Computed values

When Mg3Zn8Al (R3m) is calculated with r2SCAN, the volume of the unit cell (hexagonal axes) is 570.6 Å³, the number of atoms in the cell is 36 and the volume per atom is 15.85 Å³.

We ran HSE06+D3 on Ga2ZnGeAs4 (I-42m) and found that its volume of the unit cell (16 atoms) is 351.2 Å³ and its volume per atom is 21.95 Å³.

When SnZn5Si (P4/mmm) is calculated with PBEsol, the volume of the unit cell (Z = 1) is 119.7 Å³.

When Sc2Sr2O5 (R-3m) is calculated with r2SCAN+rVV10, the volume of the unit cell (hexagonal axes) is 723.6 Å³ and the number of formula units Z is 6.